Simulation summary

Q: What does HSE06 give for RhGeSe in P21?
A: The calculated band gap is 0.7 eV.

Q: What does r²SCAN give for Ce2TaIr4Si3 in P-4m2?
A: The plasma frequency is 1.37 eV, the rms Fermi velocity is 1.20 ×10⁵ m/s, the resistivity times mean free path is 42.0 ×10⁻¹⁶ Ω m², the lowest plasma frequency is 0.72 eV, the highest plasma frequency is 1.60 eV and the resistivity times mean free path along best axis is 32.3 ×10⁻¹⁶ Ω m².

Q: What does MACE-MPA-0 (machine-learned potential) give for ScNi5Al4 in P4/mmm?
A: The shear modulus (Hill average) is 57.73 GPa, the Young's modulus (Hill average) is 153.3 GPa, the elastic constant C11 is 183.9 GPa, the elastic constant C12 is 135.3 GPa, the elastic constant C13 is 123.8 GPa and the elastic constant C33 is 203.5 GPa.

Q: What does r²SCAN give for Nb12WAl3 in Pmmm?
A: The interband ε2 (0.5 eV) is 134, the interband ε2 (0.75 eV) is 78, the interband ε2 (1 eV) is 60, the interband ε2 (1.25 eV) is 48, the interband ε2 (1.5 eV) is 38 and the interband ε2 (2 eV) is 28.